Calculated properties

| Compound | Symmetry | Functional | Result |
|---|---|---|---|
| tetragonal ordered GaP₀.₅As₀.₅ | P4̄m2, tetragonal | r2SCAN meta-GGA | cell volume V (8 atoms) 171.8 Å³ |
| CdTiO3 | R3c | DFT (PBE) | unit cell volume (hexagonal axes, 30 atoms) 351.6 Å³ |
| trigonal Al₆Rh₄FeLi | P3̄m1, trigonal | r2SCAN meta-GGA | volume of the unit cell 157.9 Å³; number of formula units Z 1; volume per atom 13.16 Å³ |
| CdInAsS | R3m | PET-MAD-S 1.6 (machine-learned potential) | unit cell volume (hexagonal axes) 324.0 Å³; number of formula units Z 3; volume per atom 27.00 Å³ |
| trigonal AuLiI₂ | P3₂21, trigonal | r2SCAN+rVV10 | volume of the unit cell (Z = 3) 385.4 Å³ |
| hcp Ca | P63/mmc | MEAM (force field) | unit cell volume (2 atoms) 87.02 Å³ |
| orthorhombic PtCa | Cmcm, orthorhombic | r2SCAN meta-GGA | volume of the unit cell 182.4 Å³; number of formula units Z 4 |
| hexagonal GaHf₄GeC₂ | P6̄m2, hexagonal | HSE06 hybrid DFT | unit-cell volume 128.7 Å³; number of atoms in the cell 8; volume per atom 16.08 Å³ |